DFT results

triclinic GaMn₂ZnO₆ (P1), at T = 600 K / r2SCAN+U / single-grain lattice thermal conductivity κl (a axis, 100 nm grain) 3.5 W/(m K) / intragranular κ_lat along the b axis (grain size 100 nm) 3.6 W/(m K) / κL along c in a single 100 nm grain 3.3 W/(m K)
monoclinic Sc₆C₂NSe₃ (C2/m) / DFT-r2SCAN / unscreened free-electron (Drude) plasma energy 3.11 eV / minimum principal-axis bare plasma energy ħω_p,min 2.48 eV / lowest plasmon energy ħω_pl 1.04 eV / width of the transparent region above the plasmon frequency 0.59 eV / total solar absorptance of an opaque surface 65 % / luminous transmittance of a 10 nm thick film 41 %
monoclinic MoPdAgO₅ (C2/c) / DFT-r2SCAN / n(O 2p) per atom summed over filled states 4.8 / oxygen 2p band centre (filled states only, Fermi level at zero) -3.81 eV
Sc3Cu4Ge4 (Immm) / DFT-r2SCAN / net magnetic moment μ 0.00 μB per atom
cubic AlRhRuSc (F-43m) / DFT-r2SCAN / mean atomic volume 14.8 Å^3/atom
orthorhombic WTa₁₄Zr (Cmmm) / DFT-r2SCAN / enthalpy of formation 0.03 eV atom⁻¹
orthorhombic ZrHf₂Sc₄ (Immm) / DFT-r2SCAN / total spin magnetization with SOC 1.04 μB per formula unit
vulcanite CuTe / r2SCAN+rVV10 / bulk modulus B 29 GPa
cubic CoS₂ (Pa-3) / DFT-r2SCAN / S quadrupolar coupling constant CQ (absolute value) 28.9 MHz / position of the highest-frequency peak in the sulfur NQR spectrum 14.4 MHz
(100) monoclinic Bi₂TlK₂F₁₀ surface (P2₁/c) / DFT-r2SCAN / surface energy γ 0.15 J/m²
orthorhombic Cd₅MgS₆ (C222) / DFT-r2SCAN / average electron effective mass 0.18 m_0
(110) tetragonal Sc₂S surface (P4/nmm), 10.2 Å thick film / DFT-HSE06 (remark: doubtful: it includes the strain energy of another functional's geometry) / surface energy γ 0.86 J/m²
triclinic TiIn₂NaI₆ (P1) / r2SCAN+U+rVV10 / valence-band effective DOS at room temperature 1.3e+20 cm^-3 / separation of the two highest valence bands in the VBM spin channel 0.11 eV / energy separation between the spin-up and spin-down valence-band maxima 0.12 eV
CoPt4Ni3Si4 (Pm) / SevenNet-0 (machine-learned potential) / enthalpy of formation -0.62 eV atom⁻¹
Cs3RbC4N4 (Fmm2) / HSE06+BSE / lowest direct exciton binding energy 2.987 eV / E_opt (first bright exciton) 3.812 eV / n at 589 nm including e–h interaction 1.582
monoclinic Sr₂Ge₃O₈ (C2/m), oxygen self-interstitial / r2SCAN with HSE06 band edges / ZPL energy for hole capture by the -2 charge state 2.71 eV / Franck–Condon shift for hole capture at charge -2 1.20 eV / peak photon energy emitted if hole capture by the -2 charge state is radiative 1.51 eV
trigonal ZrU₂K₃O₉ (P3m1) / r2SCAN+U / EFG tensor eigenvalue Vzz for Zr 0.49 ×10²¹ V/m² / EFG asymmetry parameter η at the Zr site 0.00 / Zr quadrupolar coupling constant CQ (absolute value) 2.07 MHz / position of the highest-frequency peak in the zirconium NQR spectrum 0.621 MHz
monoclinic PaSr₃Na₂Se₆ (C2/m) / r2SCAN+rVV10 shifted to the HSE06 gap / calculated absorption onset relative to the band gap 1.06 eV / lowest photon energy with direct absorption coefficient α_dir ≥ 10 μm⁻¹ 4.29 eV / coefficient of direct absorption for 589 nm light 0.00 per μm / ideal PCE at 0.5 μm absorber thickness (direct transitions only) 6.9 %
tetragonal TiZrAs (I4/mmm) / DFT-r2SCAN / Im ε_inter at ħω = 0.5 eV 47 / Im ε_inter at ħω = 0.75 eV 31 / Im ε_inter at ħω = 1 eV 30 / Im ε_inter at ħω = 1.25 eV 29 / Im ε_inter at ħω = 1.5 eV 26 / Im ε_inter at ħω = 2 eV 18
Ca2Ni3Sn2 (Pmma) / DFT-r2SCAN / absorption cross section per particle volume (C_abs/V) for a small sphere immersed in water, 400 to 700 nm 28 μm²/μm³ / absorption cross section per particle volume (C_abs/V) for a small sphere immersed in water, 700 to 1350 nm 5.9 μm²/μm³
LaPtGe2 (Cmcm) / DFT-r2SCAN / mean atomic volume 21.2 Å^3/atom
monoclinic Np₃NiTl₂O₁₂ (C2/m) / DFT-r2SCAN / enthalpy of formation -2.26 eV atom⁻¹
magnesiotaaffeite-2N'2S (Al₈BeMg₃O₁₆) / DFT-r2SCAN / clamped-ion dielectric permittivity ε(∞) 2.92 / phonon contribution to the static permittivity 5.08 / index of refraction (n) 1.71 / birefringence magnitude 0.005 / reflectivity below the band gap 0.068 / electronic polarizability αe 23.8 Å³ per formula unit; vs measured: refractive index = 1.721 (taaffeite, at 589 nm, single value), size of the birefringence = 0.004 (taaffeite, single crystal, at 589 nm)
Cs4CeY3Se8 (R-3m) / r2SCAN+rVV10 / electron effective mass in the ab plane 0.52 m_0 / c-axis electron effective mass 0.62 m_0